Calculated properties

We ran r2SCAN meta-GGA on InGa2N2As (Imm2) and found that its lowest optical phonon at the zone centre (negative if imaginary) is 70.15 cm⁻¹.
When cubic zirconium carbide (+3% biaxial strain in the (110) plane, other dimensions held) is calculated with DFT-LDA, the lowest optical phonon at the zone centre (negative if imaginary) is 370.4 cm⁻¹.
When Bi2 K1 Mg4 Sb1 (P4/mmm) (+1.6% uniaxial strain along [001]) is calculated with PBEsol+D3(BJ), the lowest optical phonon at the zone centre (negative if imaginary) is 44.17 cm⁻¹.
When Cl1 La1 O4 Sb2 (P4/mmm) is calculated with r2SCAN meta-GGA, the lowest optical phonon at the zone centre (negative if imaginary) is 51.51 cm⁻¹.
When Ge1 Li2 Se2 Te1 (Imm2) (+1.5% biaxial strain in the (001) plane) is calculated with GGA-PBEsol, the lowest optical phonon at the zone centre (negative if imaginary) is 51.77 cm⁻¹.
When At3 Cs2 K1 (P-3m1) is calculated with r2SCAN meta-GGA, the lowest optical phonon at the zone centre (negative if imaginary) is 29.08 cm⁻¹, the mean electronic relative permittivity is 2.920, the long-wavelength refractive index (mean over directions) is 1.709 and the birefringence (extraordinary less ordinary index) is 0.008.
We ran GGA-PBEsol on Al4 Co6 Nb1 Ta1 (I4/mmm) and found that its lowest optical phonon at the zone centre (negative if imaginary) is 103.3 cm⁻¹.
When MgGeF6 (Fm-3m) is calculated with PET-MAD-S 1.6 (machine-learned potential), the lowest optical phonon at the zone centre (negative if imaginary) is -66.90 cm⁻¹.